- Ag2O4PdSi (space group I-4m2, tetragonal): AM05 unit-cell volume 187.6 Å³, number of formula units Z 2